By experiment, one obtains for Sn a Sommerfeld coefficient of 1.77 mJ/(mol K²). By experiment, one obtains for PuCoIn5 a Sommerfeld coefficient of 200.2 mJ/(mol K²). Measurements on TlV6S8 (approximate, large margin of error, narrow fit range above Tc) yield a Sommerfeld coefficient of 160 mJ/(mol K²). Measurements on PbMo6S8 (Chevrel phase, derived from jump at Tc with strong-coupling correction) yield a Sommerfeld coefficient of 105 mJ/(mol K²). Measurements on Ti0.806Mo0.194 yield a Sommerfeld coefficient of 7.1 mJ/(mol K²). By experiment, one obtains for SrPt2Sb2 (polycrystal) a Sommerfeld coefficient of 9.2 mJ/(mol K²). By experiment, one obtains for Nb0.9Ta0.1 a Sommerfeld coefficient of 7.85 mJ/(mol K²). Measurements on Ag yield a Sommerfeld coefficient of 0.641 mJ/(mol K²). Measurements on Ni yield a Sommerfeld coefficient of 7.4 mJ/(mol K²). By experiment, one obtains for LaAg a Sommerfeld coefficient of 9.9 mJ/(mol K²). Measurements on Tl yield a Sommerfeld coefficient of 1.52 mJ/(mol K²). Measurements on Sb (rhombohedral) yield a Sommerfeld coefficient of 0.1 mJ/(mol K²). By experiment, one obtains for Rb (Im-3m, bcc) a Sommerfeld coefficient of 2.5 mJ/(mol K²). By experiment, one obtains for CaMnBi2 (P4/nmm) a Sommerfeld coefficient of 6.8 mJ/(mol K²). By experiment, one obtains for CeCu4Al (P6/mmm, CaCu5 type, electronic cp/T reached below 1 K) a Sommerfeld coefficient of 2202 mJ/(mol K²). Measurements on Sc0.756In0.244 (in 10 T field) yield a Sommerfeld coefficient of 10.4 mJ/(mol K²).